We ran r²SCAN+rVV10 on strontium hydride bromide (SrHBr) (P4/nmm, tetragonal) and found that its unit cell volume is 128.0 Å³ and its number of formula units Z is 2.
When NiAs2O6 (P-31m, trigonal) is calculated with DFT-LDA, the conventional cell volume (9 atoms) is 84.58 Å³.
We ran DFT-LDA on Al4W3Nb (Pm, monoclinic) and found that its unit cell volume (Z = 1) is 121.0 Å³.
We ran DFT (r2SCAN) on Sc3GaN4 (P3m1) and found that its unit-cell volume is 912.0 Å³, its number of formula units Z is 10 and its volume per atom is 11.40 Å³.
When Al2PAs (Pmn2_1, orthorhombic) is calculated with DFT (PBE), the volume of the conventional unit cell is 177.6 Å³ and the number of formula units Z is 2.
When HgBaGe (P6_3/mmc, hexagonal) is calculated with DFT (r2SCAN), the volume of the conventional unit cell is 182.6 Å³ and the number of formula units Z is 2.
When WMo2Nb (P4/mmm, tetragonal) is calculated with PET-MAD-S 1.6 (machine-learned potential), the unit-cell volume (Z = 1) is 65.05 Å³.
We ran PBEsol+U on Be4ZnSe5 (I-4m2) and found that its unit cell volume is 357.7 Å³ and its number of formula units Z is 2.
When rock-salt lanthanum arsenide is calculated with BLYP, the unit cell volume (8 atoms) is 250.6 Å³.
When TiPd2In (Fm-3m) is calculated with HISS, the cell volume V is 259.8 Å³, the number of formula units Z is 4 and the volume per atom is 16.23 Å³.
When CdCu2GeSe3S (Cm, monoclinic) is calculated with r²SCAN+rVV10, the unit cell volume (Z = 2) is 350.2 Å³.
When Al3In2Sc2Sb7 (Cm, monoclinic) is calculated with DFT (PBEsol), the cell volume V is 699.3 Å³ and the number of atoms in the cell is 28.
We ran AM05 on Ga4CoTh (Cmcm, orthorhombic) and found that its unit-cell volume (24 atoms) is 412.8 Å³.
We ran r²SCAN+rVV10 on AgSi3As5 (P2_1/c, monoclinic) and found that its unit cell volume is 1611 Å³, its number of formula units Z is 8 and its volume per atom is 22.38 Å³.
We ran DFT (PBE) on Cu5Al3 (P2/m, monoclinic) and found that its unit cell volume (8 atoms) is 103.1 Å³.
We ran DFT-LDA on L21 Zn2AgAu and found that its volume of the unit cell is 235.0 Å³ and its number of formula units Z is 4.
When IrTiTa2 (Fm-3m, cubic) is calculated with r²SCAN+SOC, the unit cell volume is 258.8 Å³ and the number of atoms in the cell is 16.
When HgAu (P6_3/mmc, hexagonal) is calculated with DFT (r2SCAN), the conventional cell volume (4 atoms) is 91.84 Å³ and the volume per atom is 22.96 Å³.
When W3Se4 (R-3, rhombohedral) is calculated with GFN1-xTB (tight binding), the unit cell volume (hexagonal axes, Z = 6) is 879.8 Å³.
We ran rSCAN on CdPbTe2 (P3m1, trigonal) and found that its volume of the unit cell is 163.1 Å³ and its number of formula units Z is 1.
We ran DFT (r2SCAN) on MoKS2 (P2/m, monoclinic) and found that its volume of the conventional unit cell is 252.6 Å³ and its number of atoms in the cell is 8.
We ran DFT (PBEsol) on TaSbSe5 (I4mm, tetragonal) and found that its cell volume V (Z = 2) is 626.1 Å³.
We ran rev-vdW-DF2 on SnPtSe3 (C2/m, monoclinic) and found that its volume of the unit cell (20 atoms) is 536.2 Å³.
When Al2MgTeSe3 (Pnma, orthorhombic) is calculated with r²SCAN+rVV10, the unit cell volume (Z = 4) is 668.4 Å³.